formula; symmetry; case; theory; remark; result
TlHPO3; P21/c; n-type carriers; HSE06+SOC; -; "absolute Seebeck coefficient S(T = 300 K) at doping level N = 1e+18 cm⁻³ -566 uV/K; absolute Seebeck coefficient S(T = 300 K) at doping level N = 1e+19 cm⁻³ -370 uV/K; absolute Seebeck coefficient S(T = 300 K) at doping level N = 1e+20 cm⁻³ -188 uV/K; absolute Seebeck coefficient S(T = 300 K) at doping level N = 1e+21 cm⁻³ -56 uV/K"
InKBr3; P-3; n-type carriers; r2SCAN+SOC; -; "absolute Seebeck coefficient S(T = 300 K) at doping level N = 1e+18 cm⁻³ -484 uV/K; absolute Seebeck coefficient S(T = 300 K) at doping level N = 1e+19 cm⁻³ -289 uV/K; absolute Seebeck coefficient S(T = 300 K) at doping level N = 1e+20 cm⁻³ -120 uV/K"
praseodymium bromide; P63/m; n-type carriers; r2SCAN+SOC; -; "absolute Seebeck coefficient S(T = 300 K) at doping level N = 1e+18 cm⁻³ -523 uV/K; absolute Seebeck coefficient S(T = 300 K) at doping level N = 1e+19 cm⁻³ -327 uV/K; absolute Seebeck coefficient S(T = 300 K) at doping level N = 1e+20 cm⁻³ -153 uV/K; absolute Seebeck coefficient S(T = 300 K) at doping level N = 1e+21 cm⁻³ -84 uV/K"
boron carbide; Cm; n-type carriers; HSE06+SOC; -; "absolute Seebeck coefficient S(T = 300 K) at doping level N = 1e+18 cm⁻³ -578 uV/K; absolute Seebeck coefficient S(T = 300 K) at doping level N = 1e+19 cm⁻³ -381 uV/K; absolute Seebeck coefficient S(T = 300 K) at doping level N = 1e+20 cm⁻³ -199 uV/K; absolute Seebeck coefficient S(T = 300 K) at doping level N = 1e+21 cm⁻³ -69 uV/K"
AlGaCu2S4; I-4; n-type carriers; r2SCAN+SOC; -; "absolute Seebeck coefficient S(T = 300 K) at doping level N = 1e+18 cm⁻³ -305 uV/K; absolute Seebeck coefficient S(T = 300 K) at doping level N = 1e+19 cm⁻³ -130 uV/K; absolute Seebeck coefficient S(T = 300 K) at doping level N = 1e+20 cm⁻³ -36 uV/K"
Rh3DySi2; P6/mmm; n-type carriers; r2SCAN+SOC; The undoped crystal's own electrons and holes change the coefficient by 10 μV/K or more up to 10²¹ per cm³ at 300 K, up to 10²¹ at 600 K and up to 10²¹ at 900 K, and the second set's often at heavier doping and lower temperature too. Those values hang on the overlap, and on giving electrons and holes the same relaxation time; "absolute Seebeck coefficient S(T = 300 K) at doping level N = 1e+18 cm⁻³ -3 uV/K; absolute Seebeck coefficient S(T = 300 K) at doping level N = 1e+19 cm⁻³ -3 uV/K; absolute Seebeck coefficient S(T = 300 K) at doping level N = 1e+20 cm⁻³ -3 uV/K; absolute Seebeck coefficient S(T = 300 K) at doping level N = 1e+21 cm⁻³ -5 uV/K"
Ca2TeO5; C2/c; holes; HSE06+SOC; -; "absolute Seebeck coefficient S(T = 300 K) at doping level N = 1e+18 cm⁻³ 601 uV/K; absolute Seebeck coefficient S(T = 300 K) at doping level N = 1e+19 cm⁻³ 403 uV/K; absolute Seebeck coefficient S(T = 300 K) at doping level N = 1e+20 cm⁻³ 213 uV/K; absolute Seebeck coefficient S(T = 300 K) at doping level N = 1e+21 cm⁻³ 75 uV/K"
elpasolite BiKRb2F6; -; n-type carriers; r2SCAN+SOC; The electrons are so heavy that they may hop rather than move in bands, which the calculation assumes; "absolute Seebeck coefficient S(T = 300 K) at doping level N = 1e+18 cm⁻³ -777 uV/K; absolute Seebeck coefficient S(T = 300 K) at doping level N = 1e+19 cm⁻³ -578 uV/K; absolute Seebeck coefficient S(T = 300 K) at doping level N = 1e+20 cm⁻³ -380 uV/K; absolute Seebeck coefficient S(T = 300 K) at doping level N = 1e+21 cm⁻³ -178 uV/K"
KBrF4; I4/mcm; electrons; HSE06+SOC; -; "absolute Seebeck coefficient S(T = 300 K) at doping level N = 1e+18 cm⁻³ -529 uV/K; absolute Seebeck coefficient S(T = 300 K) at doping level N = 1e+19 cm⁻³ -332 uV/K; absolute Seebeck coefficient S(T = 300 K) at doping level N = 1e+20 cm⁻³ -152 uV/K; absolute Seebeck coefficient S(T = 300 K) at doping level N = 1e+21 cm⁻³ -44 uV/K"
potassium tetrachloroaurate; P21/c; n-type carriers; r2SCAN+SOC; -; "absolute Seebeck coefficient S(T = 300 K) at doping level N = 1e+18 cm⁻³ -541 uV/K; absolute Seebeck coefficient S(T = 300 K) at doping level N = 1e+19 cm⁻³ -348 uV/K; absolute Seebeck coefficient S(T = 300 K) at doping level N = 1e+20 cm⁻³ -185 uV/K"
Cu2Bi2O2TeSe; P4mm; n-type carriers; HSE06+SOC; -; "absolute Seebeck coefficient S(T = 300 K) at doping level N = 1e+19 cm⁻³ -173 uV/K; absolute Seebeck coefficient S(T = 300 K) at doping level N = 1e+20 cm⁻³ -55 uV/K"
BeZnSe2; Pna21; holes; HSE06+SOC; -; "absolute Seebeck coefficient S(T = 300 K) at doping level N = 1e+18 cm⁻³ 442 uV/K; absolute Seebeck coefficient S(T = 300 K) at doping level N = 1e+19 cm⁻³ 255 uV/K; absolute Seebeck coefficient S(T = 300 K) at doping level N = 1e+20 cm⁻³ 121 uV/K; absolute Seebeck coefficient S(T = 300 K) at doping level N = 1e+21 cm⁻³ 36 uV/K"
Zr3Ca2O8; C2/m; holes; r2SCAN+SOC; -; "absolute Seebeck coefficient S(T = 300 K) at doping level N = 1e+18 cm⁻³ 742 uV/K; absolute Seebeck coefficient S(T = 300 K) at doping level N = 1e+19 cm⁻³ 544 uV/K; absolute Seebeck coefficient S(T = 300 K) at doping level N = 1e+20 cm⁻³ 347 uV/K; absolute Seebeck coefficient S(T = 300 K) at doping level N = 1e+21 cm⁻³ 158 uV/K"
TlAlF4; I4/mcm; electrons; r2SCAN+SOC; -; "absolute Seebeck coefficient S(T = 300 K) at doping level N = 1e+18 cm⁻³ -547 uV/K; absolute Seebeck coefficient S(T = 300 K) at doping level N = 1e+19 cm⁻³ -350 uV/K; absolute Seebeck coefficient S(T = 300 K) at doping level N = 1e+20 cm⁻³ -167 uV/K; absolute Seebeck coefficient S(T = 300 K) at doping level N = 1e+21 cm⁻³ -54 uV/K"
CaSr8P6; R-3; n-type carriers; HSE06+SOC; -; "absolute Seebeck coefficient S(T = 300 K) at doping level N = 1e+18 cm⁻³ -448 uV/K; absolute Seebeck coefficient S(T = 300 K) at doping level N = 1e+19 cm⁻³ -254 uV/K; absolute Seebeck coefficient S(T = 300 K) at doping level N = 1e+20 cm⁻³ -95 uV/K; absolute Seebeck coefficient S(T = 300 K) at doping level N = 1e+21 cm⁻³ -22 uV/K"
potassium yttrium pentafluoride; Pnma; holes; r2SCAN+SOC; The holes are so heavy that they may hop rather than move in bands, which the calculation assumes; "absolute Seebeck coefficient S(T = 300 K) at doping level N = 1e+18 cm⁻³ 786 uV/K; absolute Seebeck coefficient S(T = 300 K) at doping level N = 1e+19 cm⁻³ 588 uV/K; absolute Seebeck coefficient S(T = 300 K) at doping level N = 1e+20 cm⁻³ 389 uV/K; absolute Seebeck coefficient S(T = 300 K) at doping level N = 1e+21 cm⁻³ 188 uV/K"